Ti2AlN MAX phase, Ag at the Al position, with 25% silver by HSE06 -> density of states within about 0.4 eV of the Fermi level 0.328 states/eV per atom
Ba3Mn2IrO9 (No. 166) by r2SCAN+U -> electron density of states mass 4.2 m_e, effective density of conduction states at 300 K 2.2e+20 per cm³, distance to the next conduction band of its spin 0.49 eV, hole mass 6.5 m_e, hole density of states mass 8.0 m_e, effective density of valence states at 300 K 5.6e+20 per cm³